Calculated properties

| Compound | Symmetry | System | Functional | Remark | Result | measured |
|---|---|---|---|---|---|---|
| monoclinic NpLiNaS3 | P2_1/m | - | r2SCAN | - | Li quadrupolar coupling constant CQ (absolute value) 0.064 MHz; maximum lithium nuclear quadrupole resonance (NQR) frequency 0.032 MHz | - |
| InAlAs2(001) covered by Mo8P5 | - | - | r2SCAN with HSE06 band edges | this method failed its lab check | Schottky barrier to the conduction band 0.55 eV; Schottky barrier to the valence band 0.81 eV | - |
| orthorhombic SnAu10Ba | Pmmm | - | r2SCAN | - | density of states at the Fermi energy including spin-orbit interaction 0.38 per eV per atom | - |
| orthorhombic ordered InSb0.75P0.25 | Pmm2 | - | r2SCAN+rVV10 | - | bulk modulus K 50 GPa | - |
| tetragonal Ru2Nb3 | P4/mmm | - | r2SCAN | - | D_calc 9.85 g cm⁻³ | - |
| 2-manganese tetraphosphide | - | interstitial H atom (H_i) | r2SCAN with HSE06 band edges | - | emission FWHM at 300 K for hole capture in charge state 0 0.37 eV | - |
| chalcopyrite zinc silicon arsenide | I-42d | - | HSE06 | - | calculated VBM–CBM gap 1.8 eV | band gap 1.7 eV (chalcopyrite, 300 K, direct) |
| CaBe(PO4)F | P21/c | - | r2SCAN | - | √⟨u_a²⟩ of Ca at 298 K 0.082 Å; b-axis RMS displacement of Ca at 298 K 0.084 Å; rms displacement of Ca along c at 298 K 0.080 Å; √⟨u_a²⟩ of Be at 298 K 0.083 Å; b-axis RMS displacement of Be at 298 K 0.078 Å; rms displacement of Be along c at 298 K 0.075 Å | - |
| 4H silicon carbide (11-20) covered by LuIr2(100) (Fd-3m) | - | - | r2SCAN+rVV10 | - | shortest distance across the interface 2.15 Å; interfacial dipole energy -1.45 eV | - |
| orthorhombic AuZr4C2 | Cmcm | - | r2SCAN | - | elastic stiffness C11 304 GPa; elastic stiffness C12 127 GPa; elastic stiffness C13 99.3 GPa; elastic stiffness C22 271 GPa; elastic stiffness C23 110 GPa; elastic stiffness C33 278 GPa | - |
| cubic PtMgTe | F-43m | - | r2SCAN | - | plasma frequency 2.55 eV; Fermi velocity vF (rms) 6.13 ×10⁵ m/s; figure of merit ρ0λ 48.9 ×10⁻¹⁶ Ω m² | - |
| orthorhombic Mn8Ba8O23 | Amm2 | - | r2SCAN+U | - | electron effective mass mn* (density of states) 15 m_0; conduction-band effective DOS at 300 K 1.4e+21 cm⁻³; spacing of the two lowest conduction bands in the spin channel of the CBM 0.00 eV; effective hole mass 19 m_0; hole DOS mass mdh 9.5 m_0; effective DOS Nv (T = 300 K) 7.4e+20 cm⁻³ | - |